r²SCAN run on trigonal Ti3CPN (space group P-3m1) finished: avg. Bader vol. (Ti) = 8.4 Å^3, avg. Bader vol. (C) = 13.0 Å^3, avg. Bader vol. (P) = 18.9 Å^3, avg. Bader vol. (N) = 11.8 Å^3